DFT results

spinel MnIn2O4
functional: r2SCAN+U
electron effective mass m*: 0.26 m_e

Cs3Y2I9 in P6_3/mmc
functional: r2SCAN+rVV10
electron effective mass m*: 0.91 m_e